Calculated properties

full-Heusler AlAu₂Sc, (110) slab
functional: DFT-r2SCAN
E_vac − EF: 3.99 eV

TlKRb₂F₆ (#12)
functional: DFT-r2SCAN
electric field gradient (EFG) Vzz at rubidium nuclei: -2.86 ×10²¹ V/m²
Rb-site field-gradient asymmetry parameter: 0.60
magnitude of CQ(Rb): 9.22 MHz
highest zero-field quadrupole resonance frequency of the Rb nuclei: 4.88 MHz
electric field gradient (EFG) Vzz at potassium nuclei: -1.13 ×10²¹ V/m²
K-site field-gradient asymmetry parameter: 0.40

Mo₇Nb₃ (#12)
functional: DFT-r2SCAN
remark: 63% if the elements aren't told apart
percentage of total facet area from the dominant form in the equilibrium morphology: 22.6 %

AlRh₂Sr₂ (#71)
functional: DFT-r2SCAN
average net Bader charge per Sr atom: 1.26 e
average net Bader charge per Rh atom: -1.92 e
average net Bader charge per Al atom: 1.33 e

Cu₃Er₂CsSe₅ (#63)
functional: HSEsol
ΔEf: -1.35 eV atom⁻¹

K₂FeP₂O₈ (#147)
functional: r²SCAN+U
Curie-Weiss temperature θCW: 149 K

La12Ni6Zn (Im-3)
functional: DFT-r2SCAN
Zn 3d orbital occupancy per atom: 10
Zn 3d-band center vs. EF (occupied states): -6.85 eV

LiNaK₂Te₂ (#72)
functional: r²SCAN+rVV10
me* along b: 0.25 m_0
electron effective mass me* along the a direction: 0.27 m_0
electron m* (∥ c): 0.27 m_0

RhCaAsF (#129)
functional: DFT-r2SCAN
calcium 3d density of states at the Fermi energy per eV per calcium atom: 0.18
rhodium 4d density of states at the Fermi energy per eV per rhodium atom: 0.97
arsenic 4s density of states at the Fermi energy per eV per arsenic atom: 0.002
arsenic 4p density of states at the Fermi energy per eV per arsenic atom: 0.50
fluorine 2p density of states at the Fermi energy per eV per fluorine atom: 0.014

Cu2BeGeTe4 (I-42m), temperature: 300
functional: Boltzmann equation in the hybrid HSE06
remark: k-mesh untested
direction-averaged lattice thermal conductivity κ_lat at room temperature from the HSE06 phonon BTE: 12.02 W m-1 K-1
HSE06 lattice thermal conductivity along the least conductive direction at room temperature: 9.64 W m-1 K-1
ratio of the largest to the smallest principal lattice thermal conductivity at room temperature calculated with the HSE06 hybrid functional: 1.37

Bi3InSn2Se8 (C2/m), N on Se's site, site 4i at 0.34 0 0.32, in the growth that favours it most
functional: r²SCAN+rVV10 with HSE06 band edges
E_form at the VBM (q = +1): 3.42 eV
E_form at the VBM (q = 0): 2.89 eV
E_form at the VBM (q = -1): 2.90 eV

GaLiRb₂F₆ (#166)
functional: DFT-r2SCAN
elastic tensor component C11: 83.7 GPa
elastic tensor component C12: 30.0 GPa
elastic tensor component C13: 24.0 GPa
elastic tensor component C33: 98.1 GPa
elastic tensor component C44: 22.5 GPa
elastic tensor component C14: 2.8 GPa

Ga₅Mg (#12)
functional: DFT-HSE06
N(E) within ~0.2 eV of EF: 0.306 states/eV per atom

film of Ta₂Te₃(201̄) on SrWO₄(101)
functional: r²SCAN+rVV10
remark: this method failed a lab check: work of separation
interface separation energy: 0.32 J m-2

CdTe, phosphorus-for-tellurium substitution (P_Te)
functional: DFT-HSE06
remark: the host may rearrange around P_Te(+1)
defect magnetic moment μ in the q = +1 state: 0 μB

film of ε-GaSe(0001) on UO₂F₂(0001)
functional: r²SCAN+rVV10
interface separation energy: 0.17 J m-2
shortest film–substrate distance: 3.19 Å
interfacial dipole energy: -1.10 eV

Al₈LaCa₃ (#156)
functional: MACE-MPA-0 (machine-learned potential)
volume per atom: 21.5 Å^3/atom

La2Pd2SnAs (P-6m2), at 2 GPa
functional: DFT-HSE06
lowest optical phonon frequency at Γ (imaginary shown as negative): 13.67 cm^-1

Ti(0001)/Mg₂GeO₄(111)
functional: r²SCAN+rVV10 with HSE06 band edges
remark: this method failed a lab check: a barrier's change between two metals on one substrate
Schottky barrier height for electrons: 1.30 eV
Schottky barrier height for holes: 3.95 eV

TiSiC₂ (#186), P = 10 GPa
functional: DFT-r2SCAN
lowest optical phonon frequency at Γ (imaginary shown as negative): 103.7 cm^-1
Tr(κL)/3 at room temperature: 86.37 W m-1 K-1
κph(300 K) perpendicular to the c axis: 103.2 W m-1 K-1
κph ∥ c at room temperature: 52.60 W m-1 K-1
average κL at room temperature (isotopically pure): 92.44 W m-1 K-1

Sn₃YBa₄O₁₂ (#229)
functional: DFT-HSE06
calculated single-spin-channel band gap: 4.73 eV

PbHf₀.₂₅Sn₀.₇₅O₃/SrZrO₃ heterostructure on a (001) BaSnO₃ substrate
functional: a dielectric-dependent hybrid + SOC
band offset VBM(PbHf₀.₂₅Sn₀.₇₅O₃) − VBM(SrZrO₃): 0.971 eV
calculated energy gap of PbHf₀.₂₅Sn₀.₇₅O₃: 3.433 eV
calculated energy gap of SrZrO₃: 5.916 eV

CoTlCl₃ (#194), (101̄0)-plane biaxial strain: -2.4%, cell clamped out of plane
functional: LDA+U
largest single-site spin moment (m_max): 2.531 μB

Zn₆PtRh (#25)
functional: DFT-r2SCAN
optical dielectric constant (real part, 633 nm): -8.4
ε2 at 633 nm: 16